DFT results

[r2SCAN] CaMnF6 (space group C2/m): volume of the unit cell (16 atoms) = 240.2 Å³
[r²SCAN+U] KMnCl3 (space group P6_322): unit cell volume = 300.5 Å³, number of atoms in the cell = 10
[r2SCAN] NbNiRu2 (space group P4/mmm): unit cell volume = 54.76 Å³, number of formula units Z = 1
[PBE+U] RbCrCl3 (space group P3_121): unit cell volume = 404.1 Å³, number of formula units Z = 3
[r²SCAN+rVV10] SrGa2Se4 (space group I422): volume of the unit cell = 369.9 Å³, number of formula units Z = 2, volume per atom = 26.42 Å³
[r2SCAN] Zr4Zn2In5 (space group P2/m): cell volume (Z = 1) = 229.4 Å³
[PBEsol] Sc2V2IrCu (space group P4/mmm): unit cell volume = 93.68 Å³, number of atoms in the cell = 6
[r²SCAN+U] MnO(OH)·H2O (space group P1): conventional cell volume (Z = 6) = 328.9 Å³
[LDA] RuB (space group P-6m2): conventional cell volume = 19.62 Å³, number of formula units Z = 1
[r2SCAN] HfPtCu (space group Pnma): conventional cell volume (Z = 4) = 193.6 Å³
[r2SCAN] Mg3SiO (space group Imma): volume of the unit cell = 291.2 Å³, number of atoms in the cell = 20
[r2SCAN] Li2Pd3Cu3 (space group Pmmm): cell volume = 101.6 Å³, number of atoms in the cell = 8
[r2SCAN] WS3 (space group P4/nmm) (remark: doubtful: it relaxed to a cell whose proportions differ from the given one's by over 8%): conventional cell volume (8 atoms) = 241.2 Å³
[r2SCAN] ZnPbAsP (space group I212121): volume of the conventional unit cell (Z = 4) = 403.7 Å³
[r²SCAN+rVV10] Dy2Ge6Se9 (space group R-3m): unit-cell volume (hexagonal axes) = 1215 Å³, number of atoms in the cell = 51
[PET-MAD-S 1.6 (machine-learned potential)] RbTlO2 (space group R-3m): cell volume (hexagonal axes) = 202.1 Å³, number of formula units Z = 3